Computed values

Cu2Ti2Zr2O in I4/mmm | r2SCAN | cell volume V 216.9 Å³ | number of formula units Z 2
MgHgIn4S8 in F-43m | MACE-MPA-0 (machine-learned potential) | cell volume V 1313 Å³ | number of atoms in the cell 56
Au5Mn2Sb in I4/mmm | SevenNet-0 (machine-learned potential) | cell volume V (Z = 2) 292.7 Å³ | volume per atom 18.30 Å³
CuNbTe2 in P2_1/m | PBEsol | cell volume V 173.0 Å³ | number of atoms in the cell 8 | volume per atom 21.63 Å³
TaNiB in Cmcm | r2SCAN | cell volume V (12 atoms) 131.8 Å³ | volume per atom 10.98 Å³
zinc-blende cadmium oxide | r2SCAN | cell volume V (Z = 4) 132.2 Å³
Th2Co2In in P4/mbm | r2SCAN | cell volume V (10 atoms) 207.6 Å³
Tb2PdCd in Fm-3m | PBE | cell volume V 385.8 Å³ | number of atoms in the cell 16
Ga2PAs in P3m1 | r2SCAN | cell volume V 86.76 Å³ | number of formula units Z 1
MnAl (manganese aluminum) in Pmma | r2SCAN | cell volume V 162.1 Å³ | number of formula units Z 6
CrMo2N in P6_3/mmc | PBEsol | cell volume V 97.17 Å³ | number of formula units Z 2 | volume per atom 12.15 Å³
InY4Zn2Al in R-3m | SG4 | cell volume V (hexagonal axes) 556.9 Å³ | number of formula units Z 3
Al2RhIrFe2Hf2 in P-4m2 | N12 | cell volume V (Z = 1) 113.1 Å³
AlGaNb2Ti4H2 in I4/mmm | PBEsol | cell volume V 266.2 Å³ | number of formula units Z 2
Pb3SnSeSTe2 in Cm | HSE06 | cell volume V (Z = 2) 493.9 Å³ | volume per atom 30.87 Å³
Al2Sc2AsS3 in Imm2 | HSE06 | cell volume V (16 atoms) 293.6 Å³ | volume per atom 18.35 Å³
Hf2SnBaO6 in P4/mmm | r2SCAN | cell volume V (10 atoms) 141.4 Å³ | volume per atom 14.14 Å³
rhombohedral aluminum carbide | PBEsol | cell volume V (hexagonal axes) 241.2 Å³ | number of formula units Z 3
BeZnSi2As4 in I-4 | r2SCAN | cell volume V 322.9 Å³ | number of atoms in the cell 16
FeRh4La2As3 in P-4m2 | PET-OMat-S (machine-learned potential) | cell volume V 184.6 Å³ | number of formula units Z 1
Mg4SnSiO8 in F-43m | r2SCAN | cell volume V 581.2 Å³ | number of formula units Z 4
Al3B4Sb5As2 in Imm2 | PBEsol | cell volume V (Z = 2) 583.3 Å³
Al2GaPN4 in I-42m | PET-MAD-S 1.6 (machine-learned potential) (remark: doubtful: it relaxed to a cell whose proportions differ from the given one's by over 8%) | cell volume V (16 atoms) 167.8 Å³ | volume per atom 10.49 Å³
PdSi (palladium monosilicide) in Pm-3m | SCAN+rVV10 | cell volume V (2 atoms) 27.27 Å³ | volume per atom 13.63 Å³
AgCu3 in I4/mmm | HSE06 | cell volume V (8 atoms) 107.9 Å³
MoTa4 in R-3m | PBEsol | cell volume V (hexagonal axes, 15 atoms) 256.6 Å³
PbZrO3 (lead zirconate) in Cmcm | PBEsol | cell volume V (40 atoms) 558.4 Å³
Pd2NiSn in P4/mmm | optB86b-vdW | cell volume V (4 atoms) 60.08 Å³
ZnCs2F4 in I4/mmm | r2SCAN | cell volume V (14 atoms) 263.9 Å³
BiV3Ag2O8 in P2/c | PBE+U | cell volume V 366.0 Å³ | number of formula units Z 2
Zn3Cd3S2Te4 in P3m1 | PBEsol | cell volume V (12 atoms) 333.9 Å³ | volume per atom 27.82 Å³
Mg3SeS2 in Immm | r2SCAN | cell volume V 222.8 Å³ | number of atoms in the cell 12 | volume per atom 18.57 Å³